crystal	space group	theory	remark	magnetic moment per formula unit [μB]
Al47 B98 Yb2	#175	r²SCAN	-	0.00
MnRu2Sb	Fm-3m	TM	other calculations of this phase find no net moment	4.03
Sc4ZnIn3	P4/mmm	r²SCAN	-	0.00
Gd1 In3 O6	#14	r²SCAN	the magnetic order is undecided	0.00
Zr4Sn3SiTe4	P-42m	r²SCAN	-	0.00
C1 Cr1 N2 Ti2	#42	r2SCAN+rVV10	-	0.00
Co1 Ge1 Mn2	#44	r²SCAN	-	0.00
Ag1 Er1 Te2	#166	HSE06	another spin order may be lower	3.0
Mg1 O4 Tl1 V1	#146	r²SCAN	-	0.00
Fe2 O9 Se3	#176	HSE06	in its own antiferromagnetic order	0.00
IrCr2AsO8	Cmmm	r²SCAN	doubtful; another spin order may be lower	4.00
O4 Si1 Sn1	#63	GGA-PBEsol	-	0.00
Hf1 S4 Zn2	#164	r2SCAN+rVV10	-	0.00
MgIr2Al	Fm-3m	r²SCAN	-	0.00
Mg1 Tm3	#225	GGA-PBE	4f moments left out	0.00
scheelite SrWO4	-	r²SCAN	-	0.00
Ag1 Ga1 O2 Sn1	#2	r2SCAN+rVV10	-	0.00
Ca2DyRuO6	C2/m	r2SCAN+rVV10	4f moments left out	0.00
Br4 Sn1	#14	r2SCAN+rVV10	-	0.00
Na2PtH6	P63mc	r²SCAN	-	0.00
Mo1 Nb4 Ru3	#47	r²SCAN	-	0.23
Ga2 La1 Ti2	#139	r²SCAN	another spin order may be lower	2.37
K1 S1 Se1	#122	r2SCAN+rVV10	-	0.00
FeCoIrGa	F-43m	r²SCAN	-	5.0